Computed values

formula; symmetry; theory; first-step copper uptake by weight of starting material [%]
Ti₈ON₃; C2/m, no. 12; r2SCAN; 9.6